First-principles data

We ran r2SCAN+rVV10 on LaNbO$_{4}$ (#14) and found that its conventional cell volume (Z = 4) is 326.4 Å³ and its volume per atom is 13.60 Å³.
We ran r2SCAN meta-GGA on Mg2HgAs2 (P3m1) and found that its conventional cell volume is 108.6 Å³ and its number of formula units Z is 1.
We ran DFT (PBEsol) on TiAl (#65) (remark: doubtful: it relaxed to a cell whose proportions differ from the given one's by over 8%) and found that its conventional cell volume is 63.07 Å³ and its number of atoms in the cell is 4.
When TaWS$_{4}$ (#8) is calculated with DFT-LDA, the conventional cell volume (Z = 4) is 416.3 Å³ and the volume per atom is 17.35 Å³.
We ran r2SCAN+rVV10 on Cs$_{3}$BiPu$_{2}$Te$_{6}$ (#12) and found that its conventional cell volume is 979.7 Å³ and its number of atoms in the cell is 24.
We ran r2SCAN+rVV10 on CsGaSb4 (Pnma) and found that its conventional cell volume (Z = 4) is 846.5 Å³.
When L12 ScAl$_{3}$ is calculated with revPBE, the conventional cell volume is 70.20 Å³ and the number of atoms in the cell is 4.
We ran GFN1-xTB (tight binding) on Al$_{2}$GaP$_{2}$As (#119) and found that its conventional cell volume (Z = 2) is 261.6 Å³.
When Fe$_{2}$GeS$_{4}$ (#111) is calculated with r2SCAN meta-GGA, the conventional cell volume (7 atoms) is 143.4 Å³ and the volume per atom is 20.48 Å³.
When SnTaS$_{2}$ (#194) is calculated with r2SCAN+rVV10, the conventional cell volume is 165.8 Å³ and the number of atoms in the cell is 8.
We ran r2SCAN+rVV10 on Mg5Hf3 (P-6m2) and found that its conventional cell volume (8 atoms) is 178.6 Å³ and its volume per atom is 22.33 Å³.
When CoPS (#10) is calculated with r2SCAN meta-GGA, the conventional cell volume (6 atoms) is 80.82 Å³.
We ran DFT (PBEsol) on NbMoCo$_{4}$ (#216) and found that its conventional cell volume is 285.0 Å³, its number of atoms in the cell is 24 and its volume per atom is 11.88 Å³.
We ran r2SCAN meta-GGA on Zr2IrAl8 (P4/mmm) and found that its conventional cell volume is 187.6 Å³ and its number of formula units Z is 1.
When YNb (#8) is calculated with MACE-MPA-0 (machine-learned potential) (remark: doubtful: it relaxed to a cell whose proportions differ from the given one's by over 8%), the conventional cell volume is 296.5 Å³, the number of formula units Z is 6 and the volume per atom is 24.71 Å³.
When Mn (#229) is calculated with DFT (PBEsol), the conventional cell volume (2 atoms) is 20.76 Å³.
We ran PET-OMat-S (machine-learned potential) on LaMn$_{2}$Si$_{2}$ (#139) and found that its conventional cell volume (10 atoms) is 170.6 Å³.
When PbCdZn$_{2}$Se$_{4}$ (#156) is calculated with r2SCAN meta-GGA, the conventional cell volume is 221.9 Å³ and the number of atoms in the cell is 8.
We ran Stillinger-Weber (force field) on Hg$_{8}$Se$_{5}$Te$_{3}$ (#156) and found that its conventional cell volume (16 atoms) is 482.3 Å³.
We ran DFT (PBE) on NaLiTa$_{2}$O$_{6}$ (#146) and found that its conventional cell volume (hexagonal axes, 30 atoms) is 373.8 Å³.
We ran r2SCAN meta-GGA on Sr$_{4}$Sc$_{4}$In$_{3}$Ga (#107) and found that its conventional cell volume is 755.9 Å³, its number of atoms in the cell is 24 and its volume per atom is 31.50 Å³.
We ran DFT (PBEsol) on MgZrSc$_{5}$Sn (#38) and found that its conventional cell volume (Z = 2) is 356.8 Å³.
When rhombohedral As is calculated with rVV10, the conventional cell volume (hexagonal axes, 6 atoms) is 142.0 Å³.
We ran r2SCAN+D3(BJ) on BiSb$_{3}$P$_{4}$S$_{4}$ (#1) and found that its conventional cell volume (12 atoms) is 317.7 Å³.